We ran r2SCAN on Mg₈In₂Sn (C2/m, monoclinic) and found that its 450 nm reflectance is 84 %, its 550 nm reflectance is 83 %, its 633 nm reflectance is 83 % and its 650 nm reflectance is 83 %.
We ran r2SCAN on a neutral arsenic vacancy in ZnGa₄As₄S (R3m, rhombohedral) (site 3a at 0 0 0.95, As-rich) (remark: ends as Zn on As's site beside a vacancy of Zn) and found that its defect formation energy without geometry optimisation is 4.18 eV.